DFT results

- ZnCd3SSe2Te in Cm: DFT (PBEsol) cell volume V 431.9 Å³, number of formula units Z 2
- FeRh2Al4 in I4/mmm: r2SCAN meta-GGA cell volume V 197.3 Å³, number of formula units Z 2, volume per atom 14.10 Å³